Ca2Mg3In2 (C2/m, #12) by r²SCAN => unit cell volume (Z = 2) 387.1 Å³, volume per atom 27.65 Å³
Pb2Sn2TeS2Se (Cm, #8) by GGA-PBEsol => unit cell volume 433.1 Å³, number of formula units Z 2, volume per atom 27.07 Å³
LiYSiO4 (P2_1/c, #14) by r²SCAN => unit cell volume (Z = 4) 332.1 Å³, volume per atom 11.86 Å³
Hf3Zn (Pmm2, #25) by GGA-PBE => conventional cell volume (4 atoms) 82.84 Å³
In4As3P (P-43m, #215) by PET-MAD-S 1.6 (machine-learned potential) => volume of the unit cell 221.7 Å³, number of formula units Z 1, volume per atom 27.71 Å³
Nb4CuSn2Si (I4/mcm, #140) by r²SCAN => conventional cell volume 555.8 Å³, number of atoms in the cell 32, volume per atom 17.37 Å³
Nb2MoAu (Fm-3m, #225) by r²SCAN => unit cell volume 276.7 Å³, number of atoms in the cell 16
Ca3NBi (P63/mmc) by r2SCAN+D4+SOC => volume of the conventional unit cell (10 atoms) 246.5 Å³
TiTaMoAl (F-43m, #216) by PET-OMAD-S (machine-learned potential) => cell volume V 254.7 Å³, number of atoms in the cell 16
CdAs2 (I4_122, #98) by r²SCAN => cell volume 305.5 Å³, number of formula units Z 4
Li3CdGaS4 (I-4, #82) by HSEsol => cell volume V (Z = 2) 347.2 Å³, volume per atom 19.29 Å³
Ti2Co (I4/mcm, #140) by GGA-PBE => volume of the conventional unit cell (12 atoms) 179.2 Å³
In4Bi (P-3m1, #164) by TM => volume of the unit cell 132.0 Å³, number of atoms in the cell 5
Al4Se3S (P3m1) by PBE+D3 => unit cell volume 194.8 Å³, number of atoms in the cell 8
cubic Li2S by optB86b-vdW => unit cell volume 183.1 Å³, number of atoms in the cell 12, volume per atom 15.26 Å³
triclinic rubrene (C42H28) by r2SCAN+D3(BJ) (remark: doubtful: the cell isn't fully relaxed) => conventional cell volume (Z = 1) 654.4 Å³